DFT results

- Ba2TiNbO6 (Fm-3m): r²SCAN+rVV10, from the Fermi surface mean plasma frequency 3.48 eV
- ScPt2Al (Fm-3m): r²SCAN, from the Fermi surface mean plasma frequency 6.54 eV
- TiTaSi (Fddd): r²SCAN, from the Fermi surface mean plasma frequency 3.20 eV
- TaRh (P4/mmm): r²SCAN, from the Fermi surface mean plasma frequency 7.48 eV
- LiAg2Sb (Pmmn): r²SCAN, from the Fermi surface mean plasma frequency 1.83 eV
- FeCo3Ni4 (I4/mmm): r²SCAN, from the Fermi surface mean plasma frequency 6.84 eV
- GeSbTe3 (R3m): r²SCAN, from the Fermi surface mean plasma frequency 4.56 eV
- MoRu3 (P63/mmc): r²SCAN, from the Fermi surface mean plasma frequency 5.66 eV
- Rh5Ga2Ge (Pbam): r²SCAN, from the Fermi surface mean plasma frequency 2.54 eV
- DyNiAl4 (Cmcm): r²SCAN, from the Fermi surface mean plasma frequency 4.40 eV